Compound, Space group, Functional, Imaginary part of the interband dielectric function at 0.5 eV, Imaginary part of the interband dielectric function at 0.75 eV, Imaginary part of the interband dielectric function at 1 eV, Imaginary part of the interband dielectric function at 1.25 eV, Imaginary part of the interband dielectric function at 1.5 eV, Imaginary part of the interband dielectric function at 2 eV
CaMg3Ga4, P4/mmm, r²SCAN, 128, 79, 55, 34, 21, 8.5